Simulation summary

lithium tantalum oxide (Li$_{7}$TaO$_{6}$) in R3, #146 / SCAN / median energy of the optical transitions: 9.648 eV
gold chloride (AuCl$_{3}$) in P2$_{1}$/c, #14, (001)-plane biaxial strain: +2.25%, cell clamped out of plane / rev-vdW-DF2 / median energy of the optical transitions: 3.899 eV / energy relative to the unstrained cell: 0.972 meV/atom / mean in-plane stress, positive in tension: 0.511 GPa
MgPb3S3Se in R3m, +4.5% biaxial strain in the (0001) plane, other dimensions held / TASK / median energy of the optical transitions: 4.388 eV
Mg$_{2}$Ge$_{5}$ZnO$_{8}$ in P4mm, #99, at 0.5 GPa / r²SCAN+rVV10 / median energy of the optical transitions: 5.602 eV
As$_{2}$SSe$_{2}$ in C2/m, #12, at 2 GPa / rMS-RPBEl / median energy of the optical transitions: 2.749 eV
CaCdC$_{2}$O$_{6}$ in R$\bar{3}$, #148 / r2SCAN / median energy of the optical transitions: 11.09 eV
zinc oxide (ZnO) / TASK / median energy of the optical transitions: 10.82 eV
Mn3MoO6 in R-3 / GW (G0W0 from r²SCAN) / median energy of the optical transitions: 1.496 eV